Simulation summary

- SrAu₂Ge₂ (P4/nmm, tetragonal): r2SCAN density 9.68 g/cm³, crystal binding energy relative to isolated atoms 3.79 eV/atom, DOS at the Fermi level 0.354 per eV per atom [experimental value: SrAu2Ge2 (ThCr2Si2 type, I4/mmm): density = 9.89 g/cm³ (X-ray density, X-ray diffraction)]